HSE06 hybrid DFT run on PdIrLa (Imma) finished: unit cell volume = 230.3 Å³, number of atoms in the cell = 12
GAM run on In₈As₇Sb (P4̄m2) finished: unit cell volume = 510.7 Å³, number of formula units Z = 1
r2SCAN meta-GGA run on Zn₂SrGe₂ (I4/mmm) finished: volume of the conventional unit cell = 202.6 Å³, number of atoms in the cell = 10
GAM run on ordered Sn₀.₈Ge₀.₂Te (R3̄m) finished: conventional cell volume (hexagonal axes, 30 atoms) = 1050 Å³
r2SCAN meta-GGA run on TaZrSr₂O₆ (C2/m) finished: unit cell volume (Z = 2) = 270.2 Å³
r2SCAN meta-GGA run on Na3CrNp2S6 (C2/m) finished: volume of the conventional unit cell (Z = 2) = 532.3 Å³
AM05 run on Bi₃Sn₄Cs (P4/mmm) finished: unit-cell volume = 297.8 Å³, number of formula units Z = 1
MACE-MPA-0 (machine-learned potential) run on Ge2Sn3Si3 (R3m) finished: volume of the conventional unit cell (hexagonal axes) = 631.2 Å³, number of atoms in the cell = 24
r2SCAN meta-GGA run on ordered Mg₀.₆Hg₀.₄S₀.₈Te₀.₂ (Imm2) finished: unit cell volume = 514.4 Å³, number of atoms in the cell = 20
r2SCAN meta-GGA run on Y₅P₄Se (Immm) finished: conventional cell volume = 461.8 Å³, number of formula units Z = 2
PET-OMat-S+D3(BJ) (machine-learned potential) run on C₂H₆Zn (P2₁/c) (remark: doubtful: it relaxed to a cell whose proportions differ from the given one's by over 8%) finished: unit cell volume = 347.5 Å³, number of atoms in the cell = 36
DFT (PBEsol) run on Ru4Bi7Pb (Cm) finished: volume of the conventional unit cell (24 atoms) = 565.6 Å³, volume per atom = 23.57 Å³
r2SCAN meta-GGA run on Al₃AgSc₂ (P6₃/mmc) finished: unit-cell volume (12 atoms) = 216.8 Å³, volume per atom = 18.07 Å³
r2SCAN meta-GGA run on In₃TaHf₄ (I4/mmm) finished: conventional cell volume (16 atoms) = 336.0 Å³, volume per atom = 21.00 Å³
r2SCAN meta-GGA run on Ta₂Hf₂C₃ (R3̄m) finished: volume of the conventional unit cell (hexagonal axes) = 274.1 Å³, number of atoms in the cell = 21
SevenNet-l3i5 (machine-learned potential) run on ordered Sr₀.₅Ca₀.₅HfO₃ (Fm3̄m) finished: conventional cell volume = 560.5 Å³, number of atoms in the cell = 40
r²SCAN+rVV10 run on MgCs₂I₄ (I4/mmm) finished: volume of the unit cell (Z = 2) = 629.9 Å³
r²SCAN+rVV10 run on Rb₂TeI₂Br₄ (I4/mmm) finished: unit cell volume = 669.8 Å³, number of atoms in the cell = 18, volume per atom = 37.21 Å³
r²SCAN+D3(BJ) run on Zn₅MgSe₄Te₂ (P31m) finished: conventional cell volume (12 atoms) = 297.9 Å³
DFT (PBEsol) run on Rh2Au3 (I4/mmm) finished: unit cell volume (Z = 2) = 155.9 Å³
HSE06 hybrid DFT run on CdPbSe₂ (P4̄m2) finished: volume of the conventional unit cell (8 atoms) = 272.9 Å³
HSE06 hybrid DFT run on ordered Cs₀.₅Li₁.₅CdS₂ (I4̄m2) finished: unit-cell volume = 461.8 Å³, number of atoms in the cell = 20
r²SCAN+rVV10 run on Pb₄AuRb₃ (Imm2) finished: unit cell volume = 647.7 Å³, number of formula units Z = 2
HSEsol run on ZnCdGe₂As₄ (I4̄) finished: conventional cell volume = 372.7 Å³, number of formula units Z = 2, volume per atom = 23.30 Å³
DFT (PBE) run on tetragonal WBaO₄ finished: unit cell volume = 416.4 Å³, number of formula units Z = 4
r2SCAN meta-GGA run on MgBeSi2P4 (I-4) finished: volume of the unit cell (Z = 2) = 299.5 Å³
r2SCAN meta-GGA run on Mn₄CuS₈ (R3̄) finished: volume of the unit cell (hexagonal axes) = 723.1 Å³, number of atoms in the cell = 39
r2SCAN meta-GGA run on Al₂Os₄TaHf (P4/mmm) finished: unit cell volume (8 atoms) = 121.0 Å³
r2SCAN meta-GGA run on Hf₂PtO₆ (P4₂/mnm) finished: unit-cell volume (18 atoms) = 216.9 Å³
r2SCAN meta-GGA run on Sr2Ag16Hg (R3m) finished: unit cell volume (hexagonal axes) = 1155 Å³, number of atoms in the cell = 57
r2SCAN meta-GGA run on Au₅Pd₇ (C2/m) finished: unit cell volume (Z = 2) = 384.5 Å³
DFT (PBE) run on TaBiAs2O10 (Pm) finished: unit cell volume = 189.1 Å³, number of atoms in the cell = 14